Calculations on tetragonal TlFeO₂ (space group I4̄2d) with r2SCAN linear response, Monte Carlo yield a Néel temperature from linear-response theory of 1008 K.